First-principles data

r²SCAN run on tetragonal Ag1 La2 Ni3 Sb4 (P4̄m2, no. 115) finished: perceptual lightness L* = 76, CIELAB a* = 0.00, CIE 1976 b* coordinate = 6, C* = 6
r²SCAN run on tetragonal Au3 Ba2 Sn1 Zn4 (P4̄m2, no. 115) finished: perceptual lightness L* = 84, CIELAB a* = -1, CIE 1976 b* coordinate = 1, C* = 1
r²SCAN run on tetragonal Mg1 Pd4 Ti1 Zn2 (P4/mmm, no. 123) finished: perceptual lightness L* = 80, CIELAB a* = -5, CIE 1976 b* coordinate = 7, C* = 8
r²SCAN run on tetragonal Pd1 Pt3 Rh2 (P4/mmm, no. 123) finished: perceptual lightness L* = 90, CIELAB a* = 1, CIE 1976 b* coordinate = 2, C* = 2